First-principles data

We ran r²SCAN on LaAg2TeO6 in P21/c and found that its product of resistivity and electron mean free path along the least favourable axis is 399 ×10⁻¹⁶ Ω m² and its transport spin polarization Pt is -99 %. We ran r²SCAN on TaMo2Fe9 in R-3m and found that its magnitude of ms(Ta) with SOC is 0.51 Bohr magnetons and its total spin magnetic moment with spin-orbit coupling is 21.19 μB per formula unit.